First-principles data

tetragonal CrGeO6Ru (space group P42nm)
functional: r2SCAN+U
effective mass of electrons: 3.20 m₀

monoclinic CdHgMgTe4Zn (space group Pm)
functional: PBEsol
effective mass of electrons: 0.07 m₀

monoclinic Ga7Li2 (space group Cm)
functional: r2SCAN
effective mass of electrons: 0.27 m₀

tetragonal Rb2SiTe4Zn (space group I-42m)
functional: OFR2
effective mass of electrons: 0.37 m₀

trigonal CaK2Se2 (space group P-3m1), +1.6% biaxial strain in the (10-10) plane
functional: LDA
effective mass of electrons: 0.24 m₀

monoclinic C6H6Se6 (space group P21/c), on the lattice of C6H6S6
functional: r2SCAN+D3(BJ)
remark: doubtful
effective mass of electrons: 1.24 m₀

monoclinic Mg2Rb2S2Se (space group C2/m)
functional: r2SCAN+rVV10
effective mass of electrons: 0.33 m₀

trigonal HgMgS2 (space group P3m1)
functional: r2SCAN
effective mass of electrons: 0.15 m₀

orthorhombic C4N6Pb (space group Pnma)
functional: r2SCAN
effective mass of electrons: 4.10 m₀

trigonal SiTe3Y (space group P-31m), free-standing 2D crystal, 3 layers
functional: HISS
effective mass of electrons: 0.31 m₀

C17H15N2O3P (space group P-1)
functional: r2SCAN+rVV10
effective mass of electrons: 9.70 m₀

orthorhombic AsLaTe (space group Pnma)
functional: r2SCAN+rVV10
effective mass of electrons: 0.24 m₀

triclinic Ag2CuO4P (space group P1)
functional: r2SCAN
effective mass of electrons: 0.93 m₀

orthorhombic NpBr3 (neptunium tribromide) (space group Cmcm)
functional: r2SCAN+rVV10
effective mass of electrons: 36.00 m₀

monoclinic C5H8AgBrN2 (space group C2/m)
functional: r2SCAN+rVV10
effective mass of electrons: 2.40 m₀

monoclinic MoN6Sc5 (space group C2/m)
functional: HSE06
effective mass of electrons: 0.34 m₀

orthorhombic La2N4SrTi (space group Cmcm)
functional: r2SCAN
effective mass of electrons: 0.59 m₀

trigonal I6MnPu (space group P-31m)
functional: r2SCAN+U+rVV10
effective mass of electrons: 17.00 m₀

LaBi7Ti6O24 (space group P1)
functional: r2SCAN
effective mass of electrons: 1.40 m₀

tetragonal OSr2Te (space group P4/nmm)
functional: HSE06
effective mass of electrons: 0.35 m₀

triclinic C19H18ClNO (space group P-1)
functional: r2SCAN+rVV10
effective mass of electrons: 16.00 m₀

monoclinic C2H5Cu2N5O5S (space group P21/c)
functional: r2SCAN+rVV10
effective mass of electrons: 14.00 m₀

tetragonal Ca2O6ScTa (space group I4/m)
functional: r2SCAN
remark: doubtful
effective mass of electrons: 0.89 m₀

NaAg2PSe4 (space group I-42m)
functional: r2SCAN+rVV10
effective mass of electrons: 0.19 m₀

triclinic C7H7BBr2O4 (space group P-1)
functional: r2SCAN+rVV10
effective mass of electrons: 3.00 m₀

Li2BeSnSe4 (space group I-4)
functional: r2SCAN
remark: doubtful
effective mass of electrons: 0.36 m₀

triclinic Cd2V2O7 (cadmium pyrovanadate) (space group P-1)
functional: r2SCAN
effective mass of electrons: 12.00 m₀

trigonal Cl6CrRbZn (space group P312)
functional: r2SCAN+U+rVV10
effective mass of electrons: 14.00 m₀

orthorhombic Lu2S3 (lutetium sulfide) (space group Pnma)
functional: r2SCAN
effective mass of electrons: 0.44 m₀

SnS2 (space group Fd-3m), at 3 GPa
functional: PBEsol+D3(BJ)
effective mass of electrons: 0.32 m₀

tetragonal AuInS2 (space group P42/m), +1% biaxial strain in the (001) plane, other dimensions held
functional: HSE06
effective mass of electrons: 1.13 m₀

orthorhombic BaCuO3Y (space group Cmcm)
functional: r2SCAN
effective mass of electrons: 1.60 m₀